{"compound": "K3Co2TaN4", "space_group": "P-1", "method": "r²SCAN", "unit cell volume (Z = 2) [Å³]": 386.0, "volume per atom [Å³]": 19.30}
{"compound": "B6O", "space_group": "R-3m", "method": "r²SCAN", "cell volume (hexagonal axes, Z = 6) [Å³]": 307.5, "volume per atom [Å³]": 7.321}
{"compound": "InSe2Y", "space_group": "R-3m", "method": "HSE", "unit cell volume (hexagonal axes) [Å³]": 343.8, "number of formula units Z": 3}
{"compound": "Be2CdSe3", "space_group": "Fdd2", "method": "r²SCAN", "cell volume (96 atoms) [Å³]": 1972, "volume per atom [Å³]": 20.54}
{"compound": "CoRu4Zr5", "space_group": "P4/mmm", "method": "SevenNet-l3i5 (machine-learned potential)", "unit cell volume (10 atoms) [Å³]": 174.0}
{"compound": "ScTa5", "space_group": "C2/m", "method": "r²SCAN", "cell volume [Å³]": 226.2, "number of formula units Z": 2}
{"compound": "CoCu2La2", "space_group": "Cmcm", "method": "GGA-PBEsol", "cell volume V [Å³]": 405.2, "number of atoms in the cell": 20}
{"compound": "Cd2PS6Sb", "space_group": "Cm", "method": "PBE+D3(BJ)", "unit cell volume [Å³]": 455.1, "number of atoms in the cell": 20}
{"compound": "BrHINa", "space_group": "Pm", "method": "GGA-PBEsol", "unit-cell volume (4 atoms) [Å³]": 121.3}
{"compound": "AlCuGaTa", "space_group": "Pmmm", "method": "HSE", "volume of the unit cell [Å³]": 58.90, "number of atoms in the cell": 4, "volume per atom [Å³]": 14.73}
{"compound": "GeHfO8Zr2", "space_group": "P-42m", "method": "SevenNet-l3i5 (machine-learned potential)", "conventional cell volume (Z = 1) [Å³]": 133.1}
{"compound": "AlMgPd", "space_group": "P63/mmc", "method": "r²SCAN", "volume of the conventional unit cell [Å³]": 96.30, "number of atoms in the cell": 6, "volume per atom [Å³]": 16.05}
{"compound": "FeTiF7", "space_group": "Imma", "method": "r²SCAN+U", "unit-cell volume (Z = 4) [Å³]": 522.7, "volume per atom [Å³]": 14.52}
{"compound": "HfSiTa", "space_group": "I4/mmm", "method": "vdW-DF-cx", "volume of the conventional unit cell (12 atoms) [Å³]": 210.4}
{"compound": "CuPt-ordered AsIn2P", "space_group": "R3m", "method": "GGA-PBEsol", "conventional cell volume (hexagonal axes) [Å³]": 321.5, "number of formula units Z": 3}
{"compound": "B4Nb", "space_group": "Immm", "method": "PET-OMat-S (machine-learned potential)", "volume of the conventional unit cell [Å³]": 92.22, "number of formula units Z": 2}
{"compound": "BrGaS", "space_group": "Pmmn", "method": "vdW-DF-cx", "volume of the conventional unit cell (Z = 2) [Å³]": 134.6, "volume per atom [Å³]": 22.43}
{"compound": "Mg4N4Zr", "space_group": "P-43m", "method": "GGA-PBEsol", "unit-cell volume (9 atoms) [Å³]": 118.1}
{"compound": "TiSnO4", "space_group": "C2", "method": "SevenNet-0 (machine-learned potential)", "cell volume V [Å³]": 581.8, "number of formula units Z": 4}
{"compound": "PtTe5", "space_group": "Cmmm", "method": "GGA-PBEsol", "conventional cell volume [Å³]": 346.9, "number of atoms in the cell": 12, "volume per atom [Å³]": 28.91}
{"compound": "GaPPd5", "space_group": "P4/mmm", "method": "r²SCAN", "unit cell volume (Z = 1) [Å³]": 103.3}
{"compound": "Ca2O8V3", "space_group": "C2/m", "method": "HSE", "volume of the unit cell [Å³]": 311.5, "number of atoms in the cell": 26, "volume per atom [Å³]": 11.98}
{"compound": "O2PbSn", "space_group": "P4mm", "method": "rev-vdW-DF2", "cell volume V (4 atoms) [Å³]": 75.90}
{"compound": "Cd6S5Te", "space_group": "P1", "method": "Stillinger-Weber (force field)", "unit cell volume (Z = 1) [Å³]": 314.5}
{"compound": "PbGeTeSe", "space_group": "R3m", "method": "r²SCAN+rVV10", "unit cell volume (hexagonal axes, Z = 3) [Å³]": 341.2}
{"compound": "BiO4Ru", "space_group": "P21/c", "method": "r²SCAN", "cell volume V [Å³]": 302.9, "number of atoms in the cell": 24}
{"compound": "Be2CuNi2Y", "space_group": "Cmmm", "method": "GGA-PBEsol", "unit cell volume [Å³]": 147.6, "number of atoms in the cell": 12}
{"compound": "Ga2Ge3La4Si3", "space_group": "C2", "method": "PET-OMAD-S (machine-learned potential)", "unit cell volume [Å³]": 531.3, "number of formula units Z": 2, "volume per atom [Å³]": 22.14}
{"compound": "MoO5Pb2", "space_group": "C2/m", "method": "GGA-PBEsol", "volume of the conventional unit cell [Å³]": 550.9, "number of formula units Z": 4}
{"compound": "face-centered cubic Ag", "method": "MS-B86bl", "unit cell volume [Å³]": 68.71, "number of atoms in the cell": 4}
{"compound": "CaO4Ru", "space_group": "I41/a", "method": "MACE-MPA-0 (machine-learned potential)", "cell volume V (Z = 4) [Å³]": 326.1, "volume per atom [Å³]": 13.59}
{"compound": "Fe2O6Pt", "space_group": "Pnnm", "method": "r²SCAN+U", "volume of the conventional unit cell [Å³]": 194.2, "number of formula units Z": 2}